## SiGe (space group R-3m)
GFN1-xTB (tight binding) results
unit cell volume (hexagonal axes): 276.5 Å³
number of formula units Z: 6

## MoNi4 (space group I4/m)
SCAN+rVV10 results
volume of the unit cell: 111.4 Å³
number of atoms in the cell: 10

## Ca2GeTe2F2 (space group P-4m2)
LC-ωPBE results
volume of the unit cell (Z = 1): 163.6 Å³
volume per atom: 23.38 Å³

## Ba2Mg(BO3)2 (space group R-3m)
DFT-HSE06 results
cell volume V (hexagonal axes): 412.2 Å³
number of formula units Z: 3

## CaFCl (space group F-43m)
DFT (LDA) results
unit-cell volume (Z = 4): 219.2 Å³

## CsLi2Cl3 (space group I4/mmm)
DFT-PBE results
unit cell volume: 300.4 Å³
number of formula units Z: 2

## CuFePt2F12 (space group P-1)
DFT-PBEsol results
cell volume V: 204.3 Å³
number of atoms in the cell: 16
volume per atom: 12.77 Å³

## zinc-blende ZnSe
DFT-PBE results
volume of the conventional unit cell (8 atoms): 189.6 Å³
volume per atom: 23.70 Å³

## Ho7In (space group Fm-3m)
DFT-r2SCAN results
volume of the unit cell: 957.1 Å³
number of atoms in the cell: 32

## La2VCrO6 (space group P4/mmm)
DFT-PBE results
volume of the unit cell (10 atoms): 119.3 Å³

## MgCdZn2 (space group Cmmm)
r²SCAN+D4 results
volume of the unit cell (8 atoms): 140.7 Å³

## Li4NbS2Cl3 (space group P63/mmc)
r²SCAN+rVV10 results
unit-cell volume: 315.0 Å³
number of atoms in the cell: 20

## Y6SnSe4 (space group Cmcm)
r²SCAN+rVV10 results
unit-cell volume (Z = 4): 1118 Å³
volume per atom: 25.40 Å³

## LiYTe2 (space group P4/mmm)
DFT-PBEsol results
cell volume (Z = 1): 110.2 Å³

## Sc2S3 (space group C2/m)
DFT-PBEsol results
unit-cell volume: 408.9 Å³
number of formula units Z: 4
volume per atom: 20.45 Å³

## Ti3Si4 (space group Cmcm)
DFT-r2SCAN results
unit cell volume (Z = 4): 409.6 Å³

## GaZr2Te4 (space group P2/m)
r²SCAN+rVV10 results
conventional cell volume: 215.5 Å³
number of atoms in the cell: 7

## CuS (space group C2/c)
BEEF-vdW results
remark: doubtful: it relaxed to a cell whose proportions differ from the given one's by over 8%
unit cell volume: 141.1 Å³
number of formula units Z: 4

## InAlN2 (space group R3m)
DFT-PBEsol results
unit-cell volume (hexagonal axes): 154.7 Å³
number of atoms in the cell: 12

## Cu3P (space group P6322)
DFT-PBEsol results
volume of the conventional unit cell: 108.9 Å³
number of atoms in the cell: 8
volume per atom: 13.61 Å³

## PdO2 (space group Pnnm)
DFT-r2SCAN results
unit cell volume: 62.70 Å³
number of formula units Z: 2

## BaSI (space group C2/m)
PBEsol+D3 results
unit-cell volume: 409.1 Å³
number of atoms in the cell: 12
volume per atom: 34.10 Å³

## In3AsS3 (space group Cm)
DFT-r2SCAN results
cell volume V: 375.8 Å³
number of atoms in the cell: 14

## Na3(CO3)F (space group R-3c)
DFT-r2SCAN results
unit cell volume (hexagonal axes, Z = 6): 536.6 Å³